{"compound": "ZnSbO2Br", "space_group": "P2_1/m, monoclinic", "method": "r²SCAN+rVV10", "exfoliation energy [meV/Å²]": 26.6, "exfoliation energy [meV/atom]": 75, "layer ionisation energy [eV]": 6.93}
{"compound": "SbTe2Se6", "space_group": "C2/m, monoclinic", "method": "r²SCAN+rVV10", "exfoliation energy [meV/Å²]": 20.0, "exfoliation energy [meV/atom]": 88, "exfoliation energy from a better stacking [meV/Å²]": 20.6, "layer states at Fermi level [per eV per atom]": 0.23, "layer work function [eV]": 5.44}
{"compound": "Co3RhTe8", "space_group": "C2/m, monoclinic", "method": "r²SCAN+rVV10", "exfoliation energy [meV/Å²]": 39.8, "exfoliation energy [meV/atom]": 165, "layer work function [eV]": 5.19, "layer thickness between outermost nuclei [Å]": 3.01, "layer spacing in the crystal [Å]": 5.52}
{"compound": "Sr2IrGa", "space_group": "R3m, rhombohedral", "method": "r²SCAN+rVV10", "exfoliation energy [meV/Å²]": 41.1, "exfoliation energy [meV/atom]": 164, "layer states at Fermi level [per eV per atom]": 0.62, "layer work function [eV]": 2.70, "layer thickness between outermost nuclei [Å]": 3.94}
{"compound": "Au(SeO3)Cl", "space_group": "P-1, triclinic", "method": "r²SCAN+rVV10", "exfoliation energy [meV/Å²]": 21.0, "exfoliation energy [meV/atom]": 88, "layer ionisation energy [eV]": 7.28}
{"compound": "PbTiO3", "space_group": "C2/m", "method": "r²SCAN+rVV10", "exfoliation energy [meV/Å²]": 38.7, "exfoliation energy [meV/atom]": 75, "exfoliation energy without relaxing the layer [meV/Å²]": 50.7, "layer ionisation energy [eV]": 5.38}
{"compound": "Ag2HfTe3", "space_group": "P2_1/m, monoclinic", "method": "r²SCAN+rVV10", "exfoliation energy [meV/Å²]": 18.5, "exfoliation energy [meV/atom]": 77, "layer ionisation energy [eV]": 4.72, "layer electron affinity [eV]": 4.30}
{"compound": "CuB2C8N8", "space_group": "C2/m, monoclinic", "method": "r²SCAN+rVV10", "exfoliation energy [meV/Å²]": 25.7, "exfoliation energy [meV/atom]": 64, "layer ionisation energy [eV]": 8.96, "layer electron affinity [eV]": 7.37}